Calculated properties

HfAu2Zn (P63/mmc) by r2SCAN => reflectance at a wavelength of 450 nm 48 %, reflectance at a wavelength of 550 nm 44 %, reflectance at a wavelength of 633 nm 41 %, reflectance at a wavelength of 650 nm 40 %
Sc2MgHfRh4 (R-3m) by r2SCAN => reflectance at a wavelength of 450 nm 33 %, reflectance at a wavelength of 550 nm 44 %, reflectance at a wavelength of 633 nm 56 %, reflectance at a wavelength of 650 nm 57 %
La2Ni4GaAs3 (P-4m2) by r2SCAN => reflectance at a wavelength of 450 nm 41 %, reflectance at a wavelength of 550 nm 45 %, reflectance at a wavelength of 633 nm 42 %, reflectance at a wavelength of 650 nm 40 %
AuZn6Ga (P-1) by r2SCAN => reflectance at a wavelength of 450 nm 72 %, reflectance at a wavelength of 550 nm 69 %, reflectance at a wavelength of 633 nm 66 %, reflectance at a wavelength of 650 nm 66 %
Sc3As2P (P-3m1) by r2SCAN => reflectance at a wavelength of 450 nm 40 %, reflectance at a wavelength of 550 nm 43 %, reflectance at a wavelength of 633 nm 41 %, reflectance at a wavelength of 650 nm 42 %
Mg2Ni3P (P63/mmc) by r2SCAN => reflectance at a wavelength of 450 nm 51 %, reflectance at a wavelength of 550 nm 45 %, reflectance at a wavelength of 633 nm 50 %, reflectance at a wavelength of 650 nm 51 %
Ca2Pd8As (Amm2) by r2SCAN => reflectance at a wavelength of 450 nm 55 %, reflectance at a wavelength of 550 nm 61 %, reflectance at a wavelength of 633 nm 61 %, reflectance at a wavelength of 650 nm 61 %
HfPdCu (P4/nmm) by r2SCAN => reflectance at a wavelength of 450 nm 47 %, reflectance at a wavelength of 550 nm 43 %, reflectance at a wavelength of 633 nm 44 %, reflectance at a wavelength of 650 nm 44 %
NiCuZnGa (P4mm) by r2SCAN => reflectance at a wavelength of 450 nm 44 %, reflectance at a wavelength of 550 nm 43 %, reflectance at a wavelength of 633 nm 56 %, reflectance at a wavelength of 650 nm 60 %
Mo2NiB2 (Immm) by r2SCAN => reflectance at a wavelength of 450 nm 52 %, reflectance at a wavelength of 550 nm 56 %, reflectance at a wavelength of 633 nm 56 %, reflectance at a wavelength of 650 nm 57 %
TiPd2Cu (P4/mmm) by r2SCAN => reflectance at a wavelength of 450 nm 55 %, reflectance at a wavelength of 550 nm 51 %, reflectance at a wavelength of 633 nm 56 %, reflectance at a wavelength of 650 nm 57 %
Ti4Mn3Cu (Pmmm) by r2SCAN => reflectance at a wavelength of 450 nm 41 %, reflectance at a wavelength of 550 nm 45 %, reflectance at a wavelength of 633 nm 48 %, reflectance at a wavelength of 650 nm 49 %
LaPt3Sn (I4mm) by r2SCAN => reflectance at a wavelength of 450 nm 48 %, reflectance at a wavelength of 550 nm 53 %, reflectance at a wavelength of 633 nm 55 %, reflectance at a wavelength of 650 nm 54 %
Au2PdGa (Fmmm) by r2SCAN => reflectance at a wavelength of 450 nm 53 %, reflectance at a wavelength of 550 nm 58 %, reflectance at a wavelength of 633 nm 66 %, reflectance at a wavelength of 650 nm 67 %
SrRhPtGa2 (P4/nmm) by r2SCAN => reflectance at a wavelength of 450 nm 53 %, reflectance at a wavelength of 550 nm 63 %, reflectance at a wavelength of 633 nm 64 %, reflectance at a wavelength of 650 nm 64 %
Y3Pd12Sb (P4/mmm) by r2SCAN => reflectance at a wavelength of 450 nm 54 %, reflectance at a wavelength of 550 nm 52 %, reflectance at a wavelength of 633 nm 47 %, reflectance at a wavelength of 650 nm 48 %
V5W4Mn (P4/mmm) by r2SCAN => reflectance at a wavelength of 450 nm 54 %, reflectance at a wavelength of 550 nm 56 %, reflectance at a wavelength of 633 nm 57 %, reflectance at a wavelength of 650 nm 57 %
Ca7Si3N2 (P2/m) by r2SCAN => reflectance at a wavelength of 450 nm 34 %, reflectance at a wavelength of 550 nm 35 %, reflectance at a wavelength of 633 nm 31 %, reflectance at a wavelength of 650 nm 30 %
InMo3Te3 (P63/m) by r2SCAN+rVV10 => reflectance at a wavelength of 450 nm 50 %, reflectance at a wavelength of 550 nm 50 %, reflectance at a wavelength of 633 nm 49 %, reflectance at a wavelength of 650 nm 48 %
Ba2Al (I4/mmm) by r2SCAN+rVV10 => reflectance at a wavelength of 450 nm 45 %, reflectance at a wavelength of 550 nm 55 %, reflectance at a wavelength of 633 nm 53 %, reflectance at a wavelength of 650 nm 52 %
Mn2Pd4AlSn (R-3m) by r2SCAN => reflectance at a wavelength of 450 nm 36 %, reflectance at a wavelength of 550 nm 44 %, reflectance at a wavelength of 633 nm 57 %, reflectance at a wavelength of 650 nm 59 %
Ta3Zn (P4/mmm) by r2SCAN => reflectance at a wavelength of 450 nm 51 %, reflectance at a wavelength of 550 nm 55 %, reflectance at a wavelength of 633 nm 60 %, reflectance at a wavelength of 650 nm 61 %
Sc6Ni2Ge (Immm) by r2SCAN => reflectance at a wavelength of 450 nm 47 %, reflectance at a wavelength of 550 nm 51 %, reflectance at a wavelength of 633 nm 51 %, reflectance at a wavelength of 650 nm 52 %
Y6PtAs2S3 (C2/m) by r2SCAN => reflectance at a wavelength of 450 nm 25 %, reflectance at a wavelength of 550 nm 23 %, reflectance at a wavelength of 633 nm 27 %, reflectance at a wavelength of 650 nm 30 %